Calculated properties

Crystal & Space group & System & Theory & Remark & Result \\
\hline
Ti(0001) on a RuSi(110) substrate & - & - & r2SCAN+rVV10 & this method failed its lab check & interface separation energy 4.56 J m-2; interfacial work of adhesion (bounded above by 2γ of the metal) 4.56 J m-2; θ$_{c}$ 26 degrees \\
stibnite Sb2S3 & Pnma & -1% uniaxial strain along [001] & HSE06+D3 & - & min. optical phonon freq. at Γ (imag. as negative) 18.73 cm-1 \\
LaTlS$_{2}$ & R$\bar{3}$m & temperature: 300, mass of: La, mass: 88.9 & Boltzmann equation in r2SCAN+rVV10, with La's mass set to 88.9 & - & relative coherence contribution to the lattice thermal conductivity at 300 K (BTE, r2SCAN, one element's mass changed) 4.48 %; Γ$_{4ph}$/Γ$_{total}$ of heat-carrying phonons at 300 K (r2SCAN, BTE, mass of one element changed) 22.9 %; mean free path Λ$_{50}$ at which the normalized cumulative κ$_{lat}$ reaches 0.5 (r²SCAN BTE, one element's mass modified, T = 300 K) 7.8 nm; lattice thermal conductivity along the a axis at 300 K from the Boltzmann transport equation in r2SCAN with the atomic mass of one element changed 2.38 W/mK; r2SCAN lattice thermal conductivity κ$_{lat}$ in the b direction at 300 K from the Boltzmann transport equation with one element's mass altered 2.38 W/mK; phonon thermal conductivity in the c direction at 300 K from the BTE with r2SCAN force constants and one element assigned a different mass 1.37 W/mK \\
Ag$_{2}$Ba$_{2}$SbAs & P$\bar{6}$m2 & - & r2SCAN+rVV10 & - & mean atomic volume 29.3 Å³ per atom \\
Sn$_{8}$IrLa$_{2}$ & Cmmm & - & r2SCAN+SOC & - & electronic density of states near the Fermi level (within about 0.4 eV) 0.401 states/eV per atom \\
Sr2Ag5Zn5 & Pmmm & - & r²SCAN & - & unscreened plasma energy of the conduction electrons 6.22 eV; minimum principal-axis bare plasma energy ħω_p,min 5.22 eV; energy of the lowest plasmon mode 8.44 eV; localised surface plasmon Q factor (−ε$_{1}$/ε$_{2}$) for 633 nm light 1.5; solar absorptance of an opaque sample 21 %; luminous transmittance of a 10 nm thick film 39 % \\
C$_{14}$H$_{14}$Cl$_{2}$HgN$_{2}$O & P$\bar{1}$ & - & r²SCAN & - & calculated VBM–CBM gap 2.32 eV \\
Na$_{3}$RbS$_{2}$ & C2/m & - & HSE & - & calculated VBM–CBM gap 2.89 eV \\
cubic double perovskite WZnBa$_{2}$O$_{6}$ & - & temperature: 300 & r²SCAN & - & phonon thermal conductivity along the c axis at 300 K from r2SCAN Boltzmann transport calculations 4.70 W/mK \\
BaCaSi & Pnma & (101) surface, ending in Ba over Si, Ba and Ca & r²SCAN & - & outward displacement of the outermost Ba atoms relative to the slab centre 0.16 Å \\
MnPbSrCl$_{6}$ & P$\bar{3}$1c & - & HSE & - & size of the largest magnetic moment inside any manganese atomic sphere 4.50 μ_B \\
Y2Si3O3N4 & P-421m & interstitial H & the study of a defect in DD-RSH-CAM (with r2SCAN+rVV10's lattice and size correction) & - & DD-RSH-CAM acceptor ionisation energy of the defect, measured from the valence band edge 3.33 eV; DD-RSH-CAM depth of the defect's deepest level from the nearer band edge 1.70 eV; DD-RSH-CAM donor level of H$_{i}$ below the conduction band minimum 1.70 eV; ΔE$_{form}$(H_i, q = +1, E$_{F}$ = E$_{VBM}$) from DD-RSH-CAM with a H$_{2}$(g) reservoir -1.86 eV \\